r²SCAN gives Mg5Hg3 (No. 193) (remark: metallic, and in good metals electrons carry most of the heat) an electronic thermal conductivity from the Wiedemann–Franz law at 300 K of 53 W/m·K, a Pugh's ratio B/G of 1.77, a longitudinal wave speed c_L of 3.45 km/s, a transverse speed of sound of 1.96 km/s, a Debye velocity of 2.17 km/s, a Θ_D of 233 K and a minimum lattice thermal conductivity of 0.53 W/m·K. r²SCAN predicts that MoCoIr2 (Amm2) has a Fermi-level density of states g(E_F) in the presence of SOC of 0.58 per eV per atom. r²SCAN predicts that Ti3Ir2NiIn2Si (No. 40) has a D(E) averaged from about 0.4 eV below to about 0.4 eV above E_F of 0.409 states/eV per atom and a total energy with respect to the Amm2-ordered phase of 31.87 meV atom⁻¹. r²SCAN predicts that FeIrCuGa (No. 216) has an ε_2 at 0.5 eV excluding the intraband (Drude) term of 28, an ε_2 at 0.75 eV excluding the intraband (Drude) term of 22, an ε_2 at 1 eV excluding the intraband (Drude) term of 19, an ε_2 at 1.25 eV excluding the intraband (Drude) term of 30, an ε_2 at 1.5 eV excluding the intraband (Drude) term of 20 and an ε_2 at 2 eV excluding the intraband (Drude) term of 17. r2SCAN with spin–orbit coupling gives Ge3SeS2 (No. 11) (remark: The undoped crystal's own electrons and holes change the coefficient by 10 μV/K or more up to 10¹⁸ per cm³ at 600 K and up to 10¹⁹ at 900 K, and the second set's often at heavier doping and lower temperature too. Those values, of which some even have their sign reversed, hang on the gap, and on giving electrons and holes the same relaxation time. r2SCAN usually makes a gap too narrow. HSE06 gives these bands a gap of 0.88 eV) an intrinsic Seebeck coefficient at 300 K of -599 μV/K, an intrinsic Seebeck coefficient at 600 K of -311 μV/K and an intrinsic Seebeck coefficient at 900 K of -217 μV/K. HSE gives TaPbSe2 (No. 194) a formation energy per atom of -0.77 eV per atom. r2SCAN+U gives La2NiSnO6 (No. 14) a tin 5s occupation number per atom of 0.6, an occupied Sn 5s band centre relative to the VBM of -6.69 eV, a tin 5p occupation number per atom of 0.8, an occupied Sn 5p band centre relative to the VBM of -4.02 eV, an oxygen 2p occupation number per atom of 4.9 and an occupied O 2p band centre relative to the VBM of -2.27 eV. DD-RSH-CAM gives a C atom occupying an O lattice site in CaS3O10 (No. 14) (crystallographic site 4e, x/a = 0.18, y/b = 0.65, z/c = 0.35) a (2+/+) thermodynamic transition level above the valence band edge of 3.69 eV, a (2+/+) thermodynamic transition level below the conduction band edge of 6.96 eV, a (+/0) thermodynamic transition level above the valence band edge of 4.71 eV and a donor ionization energy (+/0) of 5.94 eV.